Ca$_{2}$F$_{12}$Ni$_{3}$ (space group R3) | r²SCAN+U | conventional cell volume (hexagonal axes, 51 atoms): 652.8 Å³ | volume per atom: 12.80 Å³
Au$_{3}$SbSr$_{4}$ (space group I4/mmm) | LDA | unit cell volume (Z = 2): 430.2 Å³ | volume per atom: 26.89 Å³
Cr$_{5}$Ta$_{2}$TiV (space group R$\bar{3}$m) | r2SCAN | volume of the conventional unit cell (hexagonal axes): 742.0 Å³ | number of formula units Z: 6
In$_{2}$Te$_{6}$Zn$_{3}$ (space group C2) | r²SCAN+rVV10 | cell volume V: 694.1 Å³ | number of formula units Z: 2